Simulation summary

[r2SCAN+rVV10] Au4Sn [R-3m]: conventional cell volume (hexagonal axes, Z = 3) = 301.4 Å³